{"compound": "antifluorite dimagnesium carbide(111) surface", "system": "12.5 Å film", "method": "GGA-PBEsol", "surface energy [J/m2]": 0.96}